Computed values

compound; space group; functional; result
zinc-blende AgI; -; GGA-PBE; volume of the unit cell (8 atoms) 290.7 Å³
alpha-GaPO4; P3121; PET-OMat-S (machine-learned potential); unit cell volume (18 atoms) 244.9 Å³
TaW2MoN4; Pmm2; SCAN; "conventional cell volume 81.72 Å³; number of atoms in the cell 8; volume per atom 10.22 Å³"
Hg3Mg6SeS5Te3; P31m; PET-OMat-S (machine-learned potential); volume of the conventional unit cell (18 atoms) 502.2 Å³
RuNiSi4; R-3m; GGA-PBE; "volume of the unit cell (hexagonal axes) 257.4 Å³; number of atoms in the cell 18"
HfCo3Si2; P6/mmm; r²SCAN; unit cell volume (Z = 1) 74.46 Å³
LuBiO4; Cmmm; r2SCAN+rVV10; cell volume (Z = 2) 165.1 Å³
MoCoB; Pnma; r²SCAN; conventional cell volume (Z = 4) 120.7 Å³
Ca7Ru2O12; R32; HSE; "volume of the unit cell (hexagonal axes, 63 atoms) 820.9 Å³; volume per atom 13.03 Å³"
RbCu4PoS2; P4mm; r²SCAN; "cell volume V 163.7 Å³; number of formula units Z 1"
Sn2TeS; R-3m; r2SCAN+rVV10; "volume of the conventional unit cell (hexagonal axes) 332.5 Å³; number of formula units Z 3"
Sb2AsSe2; C2/m; r2SCAN+rVV10; "unit cell volume 532.0 Å³; number of atoms in the cell 20"